Q: What does rMS-RPBEl give for Mn2FeGe (P4/mmm)?
A: The unit cell volume is 47.92 Å³ and the number of formula units Z is 1.